compound  space group  theory  result
Ba2ScSbO6  Fm-3m  r2SCAN  highest-frequency O NQR line 1.49 MHz
K2MgNpO6  Fm-3m, no. 225  r2SCAN  highest-frequency O NQR line 0.724 MHz
Fr2LuAgBr6  Fm-3m, no. 225  r²SCAN+rVV10  highest-frequency Br NQR line 57.9 MHz
spinel silver(I) tungstate  -  r2SCAN  highest-frequency O NQR line 0.454 MHz
Fr2NaAcI6  Fm-3m, no. 225  r²SCAN+rVV10  highest-frequency I NQR line 32.7 MHz
Rh3VS4  P-43m, no. 215  r2SCAN  highest-frequency S NQR line 9.14 MHz
Cs2NaAsCl6  Fm-3m, no. 225  r²SCAN+rVV10  highest-frequency Cl NQR line 13.4 MHz